We ran r²SCAN on ZrTiC in C2/m and found that its quadrupole coupling size (Ti) is 6.81 MHz, its highest NQR line (Ti) is 1.39 MHz, its field gradient Vzz (C) is 0.60 ×10²¹ V/m² and its field gradient's asymmetry (C) is 0.00.
We ran r²SCAN on Hf4ZnGe in P4/mcc and found that its quadrupole coupling size (Zn) is 18.7 MHz, its highest NQR line (Zn) is 5.62 MHz, its field gradient Vzz (Ge) is 12.6 ×10²¹ V/m², its field gradient's asymmetry (Ge) is 0.00, its quadrupole coupling size (Ge) is 59.9 MHz and its highest NQR line (Ge) is 9.99 MHz.
We ran r²SCAN+rVV10 on Na2TcBr6 in P21/c and found that its quadrupole coupling size (Tc) is 2.47 MHz and its highest NQR line (Tc) is 0.405 MHz.
When C11H11NOS2 in P-1 is calculated with r²SCAN+rVV10, the quadrupole coupling size (N) is 2.29 MHz and the highest NQR line (N) is 2.03 MHz.
When C32H40N2S2 in P-1 is calculated with r²SCAN+rVV10, the quadrupole coupling size (S) is 28.4 MHz and the highest NQR line (S) is 15.2 MHz.
When SrCa2Ag4 in Immm is calculated with r²SCAN, the quadrupole coupling size (Ca) is 0.408 MHz and the highest NQR line (Ca) is 0.085 MHz.
We ran r²SCAN on Pt2Mo-type VNi2 in Immm and found that its quadrupole coupling size (Ni) is 7.32 MHz and its highest NQR line (Ni) is 3.71 MHz.
When La2Ru2CP2 in C2/m is calculated with r²SCAN, the quadrupole coupling size (Ru) is 27.7 MHz, the highest NQR line (Ru) is 8.13 MHz, the field gradient Vzz (C) is -2.64 ×10²¹ V/m², the field gradient's asymmetry (C) is 0.05, the field gradient Vzz (P) is -2.64 ×10²¹ V/m² and the field gradient's asymmetry (P) is 0.98.
We ran r²SCAN+U on MgV2(PO4)2(OH)2 in P-1 and found that its quadrupole coupling size (H) is 0.260 MHz, its highest NQR line (H) is 0.199 MHz, its field gradient Vzz (P) is -2.25 ×10²¹ V/m² and its field gradient's asymmetry (P) is 0.42.
We ran r²SCAN on SrCuZn2 in R3m and found that its quadrupole coupling size (Cu) is 33.0 MHz and its highest NQR line (Cu) is 16.5 MHz.
We ran r²SCAN+U+rVV10 on ZnMn2Cl6 in C2/c and found that its quadrupole coupling size (Mn) is 33.7 MHz and its highest NQR line (Mn) is 9.55 MHz.
When Ca2Ni2O5 in Pbam is calculated with r²SCAN+U, the quadrupole coupling size (Ni) is 10.1 MHz and the highest NQR line (Ni) is 5.03 MHz.
We ran r²SCAN on Ni3Al15Ge4 in Im-3m and found that its quadrupole coupling size (Ge) is 30.7 MHz and its highest NQR line (Ge) is 5.11 MHz.
When NdBi2O4Br in P4/mmm is calculated with r²SCAN, the quadrupole coupling size (O) is 4.62 MHz, the highest NQR line (O) is 1.25 MHz, the field gradient Vzz (Br) is 1.64 ×10²¹ V/m², the field gradient's asymmetry (Br) is 0.00, the quadrupole coupling size (Br) is 12.2 MHz and the highest NQR line (Br) is 6.12 MHz.
When NaUI4Br2 in C2 is calculated with r²SCAN+U, the quadrupole coupling size (Br) is 108 MHz and the highest NQR line (Br) is 53.9 MHz.
When Li2SrP2O7 in R32 is calculated with r²SCAN, the quadrupole coupling size (Sr) is 36.5 MHz, the highest NQR line (Sr) is 6.09 MHz, the field gradient Vzz (P) is 6.62 ×10²¹ V/m² and the field gradient's asymmetry (P) is 0.00.
When RbAg2BiCl6 in R3 is calculated with r²SCAN+rVV10, the quadrupole coupling size (Bi) is 42.0 MHz and the highest NQR line (Bi) is 7.00 MHz.
When Cs2Sr2BiP in P4mm is calculated with r²SCAN+rVV10, the quadrupole coupling size (Bi) is 154 MHz, the highest NQR line (Bi) is 25.7 MHz, the field gradient Vzz (P) is 0.86 ×10²¹ V/m² and the field gradient's asymmetry (P) is 0.00.
We ran r²SCAN on HfCuGa in P-6m2 and found that its quadrupole coupling size (Ga) is 36.5 MHz and its highest NQR line (Ga) is 18.2 MHz.
When C13H8Br2INO in P-1 is calculated with r²SCAN+rVV10, the quadrupole coupling size (N) is 3.81 MHz, the highest NQR line (N) is 2.87 MHz, the field gradient Vzz (I) is 107 ×10²¹ V/m², the field gradient's asymmetry (I) is 0.06, the quadrupole coupling size (I) is 1778 MHz and the highest NQR line (I) is 533 MHz.
When ScTa2C3 in Immm is calculated with r²SCAN, the quadrupole coupling size (Ta) is 257 MHz and the highest NQR line (Ta) is 54.9 MHz.
We ran r²SCAN+U+rVV10 on CrBrCl2 in C2/m and found that its quadrupole coupling size (Br) is 221 MHz, its highest NQR line (Br) is 111 MHz, its field gradient Vzz (Cl) is -12.8 ×10²¹ V/m², its field gradient's asymmetry (Cl) is 0.38, its quadrupole coupling size (Cl) is 25.3 MHz and its highest NQR line (Cl) is 13.0 MHz.
We ran r²SCAN+rVV10 on C12H8Cl2N2 in P21/c and found that its quadrupole coupling size (Cl) is 67.9 MHz and its highest NQR line (Cl) is 34.0 MHz.
When BaGaSn in P-6m2 is calculated with r²SCAN, the quadrupole coupling size (Ga) is 6.20 MHz, the highest NQR line (Ga) is 3.10 MHz, the field gradient Vzz (Sn) is -11.4 ×10²¹ V/m² and the field gradient's asymmetry (Sn) is 0.00.